First-principles data

Compound; Space group; Method; States at the Fermi level [per eV per atom]
LuNiAl; P-62m; DFT-r2SCAN; 0.66
YAuAl2; Cmcm; DFT-r2SCAN; 0.26
FeTa2S6; C2/m; r2SCAN+rVV10; 0.14
Mg2MnCr3S8; R-3m; DFT-r2SCAN; 0.20
MgZrRhCu; F-43m; DFT-r2SCAN; 0.70
Nb5Ru6Ga; C2/m; DFT-r2SCAN; 0.72
Sc2Pt2GaAl3; Cm; DFT-r2SCAN; 0.36
IrPdB; P21/m; DFT-r2SCAN; 0.32
TaFe; Pm-3m; DFT-r2SCAN; 0.60
Sc2V4Si3C3; C2/c; DFT-r2SCAN; 0.63
Cu2PSe4; I-42m; DFT-r2SCAN; 0.97
Ti10Ga6N; P-31m; DFT-r2SCAN; 0.59